Simulation summary

DFT (r2SCAN) gives Sr5Ca5Mg2 (space group C2/m) a plasma frequency ω_p of 2.63 eV, a √⟨v_F²⟩ of 3.22 ×10⁵ m/s, a ρλ of 24.8 ×10⁻¹⁶ Ω m², a smallest intraband plasma frequency of 2.43 eV, a largest principal plasma frequency of 2.85 eV and a best-axis ρλ of 21.4 ×10⁻¹⁶ Ω m².

DFT (r2SCAN) predicts that Sc2HfIr (space group Cmcm) has a plasma frequency ω_p of 2.89 eV, a √⟨v_F²⟩ of 2.95 ×10⁵ m/s, a ρλ of 18.4 ×10⁻¹⁶ Ω m², a smallest intraband plasma frequency of 1.87 eV, a largest principal plasma frequency of 4.10 eV and a best-axis ρλ of 9.68 ×10⁻¹⁶ Ω m².

DFT (r2SCAN) gives Sr₃Au₃Si (space group C2/m, no. 12) a plasma frequency ω_p of 2.68 eV, a √⟨v_F²⟩ of 4.32 ×10⁵ m/s, a ρλ of 31.5 ×10⁻¹⁶ Ω m², a smallest intraband plasma frequency of 1.50 eV, a largest principal plasma frequency of 3.27 eV and a best-axis ρλ of 22.2 ×10⁻¹⁶ Ω m².

DFT (r2SCAN) predicts that NdMnSi₂ (space group Cmcm, no. 63) has a plasma frequency ω_p of 1.81 eV, a √⟨v_F²⟩ of 2.76 ×10⁵ m/s, a ρλ of 44.5 ×10⁻¹⁶ Ω m², a smallest intraband plasma frequency of 1.52 eV, a largest principal plasma frequency of 2.07 eV and a best-axis ρλ of 34.1 ×10⁻¹⁶ Ω m².